Computed values

Bi₂IrS₄Br in C2/m | r2SCAN+rVV10 shifted to the HSE06 gap | RI at 589 nm (14° from the c axis): 3.20 | index of refraction at 589 nm along a principal axis tilted 40° from a: 3.69 | nb(589 nm): 3.98
Hf(HPO4)2·H2O in P21/c | r2SCAN+rVV10 shifted to the HSE06 gap | refractive index (589 nm, nearly ⊥ ab plane): 1.62 | nb(589 nm): 1.64 | index of refraction at 589 nm along a principal axis tilted 4° from a: 1.64
C₁₃H₁₁F₆N₄P in P2₁/m | r2SCAN+rVV10 shifted to the HSE06 gap | RI at 589 nm (25° from the c axis): 1.50 | index of refraction at 589 nm along a principal axis tilted 11° from a: 1.82 | nb(589 nm): 1.97
NaNd₂CuS₄ in Cmcm | r2SCAN shifted to the HSE06 gap | index of refraction along a at a wavelength of 589 nm: 2.61 | nb(589 nm): 2.57 | refractive index nc at 589 nm: 2.73